- VCu2NaSe4 [P-42m]: PET-OMAD-S (machine-learned potential) volume of the conventional unit cell 214.6 Å³, number of atoms in the cell 8
- chromium monosulfide [P63/mmc]: LDA volume of the conventional unit cell 48.85 Å³, number of atoms in the cell 4, volume per atom 12.21 Å³